First-principles data

| Formula | Symmetry | Theory | Result |
|---|---|---|---|
| monoclinic Nb$_{2}$TaSiGe$_{5}$ | C2, No. 5 | PBEsol | elastic Debye temperature θ$_{D}$ 486.2 K |
| Sc5Al3N8 | R-3m | PET-MAD-S 1.6 (machine-learned potential) | minimum optical phonon frequency ω$_{min}$ at the Γ point (imaginary modes negative) 91.52 cm⁻¹; directionally averaged lattice thermal conductivity κ$_{L}$ at 300 K 21.18 W/m·K; lattice thermal conductivity perpendicular to the c axis at 300 K 21.22 W/m·K; phonon thermal conductivity along the c-axis at 300 K 21.08 W/m·K; mean κ$_{lat}$ of the monoisotopic crystal at T = 300 K 21.18 W/m·K |